Calculated properties

Compound; Symmetry; Functional; Product of resistivity and electron mean free path along the least favourable axis [×10⁻¹⁶ Ω m²]
CuTi3S6; R-3, #148; r2SCAN meta-GGA; 75.4
Sc2CoPt3Si4; P-4m2; r2SCAN meta-GGA; 17.6
La2Cu4InGe3; P-4m2, #115; r2SCAN meta-GGA; 26.6
Ta5Co; C2/m, #12; r2SCAN meta-GGA; 22.7
Sc4Bi3Te; Cmmm, #65; r2SCAN+rVV10; 27.2
Pt12CuZn3; P4/mmm; r2SCAN meta-GGA; 9.24
Mg2IrGe2; C2/m, #12; r2SCAN meta-GGA; 28.2
Ag2Au; Cmcm, #63; r2SCAN meta-GGA; 10.3